Task: estimate the WC result for ZrCu3S4 [P-43m, No. 215] (fixed TiCu3S4 cell) (remark: doubtful: the average over energy may be far from the value at the Fermi level itself, and can even change the other way).
Answer: DOS near EF (about ±0.2 eV) 0.951 states/eV per atom

Q: What does r2SCAN+rVV10 give for VRh3 [Pm-3m] (+1.6% biaxial strain in the (001) plane) (remark: doubtful: the average over energy may be far from the value at the Fermi level itself, and can even change the other way)?
A: The DOS near EF (about ±0.2 eV) is 0.571 states/eV per atom.

Q: What does HSE06 give for RhPt8 [I4/mmm] (-0.75% uniaxial strain along [001])?
A: The DOS near EF (about ±0.2 eV) is 1.423 states/eV per atom, the E(ε) − E(0) is 0.134 meV per atom and the uniaxial stress (+ tensile, − compressive) is -0.611 GPa.

Q: What does HISS give for Sc5PdZn4 [P4/mmm, No. 123]?
A: The DOS near EF (about ±0.2 eV) is 0.498 states/eV per atom.

Task: estimate the OFR2 result for Ag2CuSn [P4/mmm].
Answer: DOS near EF (about ±0.2 eV) 0.295 states/eV per atom and ⟨vF⟩ 11.14 10⁵ m/s

Q: What does optB88-vdW give for La2GaAl2Ge [P-6m2, No. 187]?
A: The DOS near EF (about ±0.2 eV) is 0.449 states/eV per atom.

Q: What does MS2 give for HfZr2NiSi4 [Pm] (-1.5% biaxial strain in the (010) plane)?
A: The DOS near EF (about ±0.2 eV) is 0.486 states/eV per atom.

Q: What does PBEsol give for NbMo7 [P4/mmm, No. 123] (under an applied pressure of 5 GPa)?
A: The DOS near EF (about ±0.2 eV) is 0.540 states/eV per atom.

Task: estimate the r2SCAN+D3(BJ) result for V2MoAu [P4/nmm].
Answer: DOS near EF (about ±0.2 eV) 0.736 states/eV per atom

Q: What does HSE06 give for CaAgZnSi2 [I-4m2]?
A: The DOS near EF (about ±0.2 eV) is 0.152 states/eV per atom, the Voigt–Reuss–Hill shear modulus is 49.67 GPa, the isotropic Young's modulus in the Voigt–Reuss–Hill (VRH) scheme is 122.8 GPa, the C11 is 138.8 GPa, the C12 is 37.00 GPa and the C13 is 48.39 GPa.

Task: estimate the r2SCAN-L result for Pd2B [Pnnm, No. 58] (under biaxial strain of -3.6% in the (100) plane).
Answer: DOS near EF (about ±0.2 eV) 0.273 states/eV per atom, E(ε) − E(0) 16.95 meV per atom and ⟨σ∥⟩ (tension positive) -5.970 GPa

Q: What does rev-vdW-DF2 give for Ga3NAs2 [P3m1] (+2.4% biaxial strain in the (10-10) plane)?
A: The DOS near EF (about ±0.2 eV) is 0.100 states/eV per atom.